Computed values

Compound; Symmetry; Functional; Phonon energy at which the cumulative resistivity at 77 K reaches 50% of its total [meV]
hexagonal Al3Pd2Ca; P6/mmm; DFT-r2SCAN; 15
L12 SnNi3; -; DFT-r2SCAN; 16
hexagonal PdSrAs; P63/mmc; DFT-r2SCAN; 9.7
ErZn2; Imma; DFT-r2SCAN; 10
hexagonal AlNb4C3; P63/mmc; DFT-r2SCAN; 21
cubic Ga12PdHo4; Im-3m; DFT-r2SCAN; 12
cubic PbAgLi2; F-43m; PBEsol+SOC; 5.0
stumpflite (PtSb); -; DFT-r2SCAN; 6.8
tetragonal Ni6Ca2P5; I4/mmm; DFT-r2SCAN; 16
L12 Tl3La; -; DFT-r2SCAN; 6.6
tetragonal Ir2SrGe2; I4/mmm; DFT-r2SCAN; 11
cubic CuY; Pm-3m; DFT-r2SCAN; 8.4
tetragonal Al3Au4MgSr2; P-4m2; PBEsol+SOC; 5.0
tetragonal Rh2CaP2; I4/mmm; DFT-r2SCAN; 15
hexagonal RhHo2Si3; P63/mmc; DFT-r2SCAN; 14
tetragonal Ta5As4; I4/m; PBEsol+SOC; 15